Calculated properties

1. LaAu3C3 [#164]: r2SCAN crystal density 10.36 g/cm3, decomposition energy ΔEd (compound minus competing phases) 72 meV/atom, cohesive energy 5.66 eV per atom, DOS at the Fermi level 0.28 per eV per atom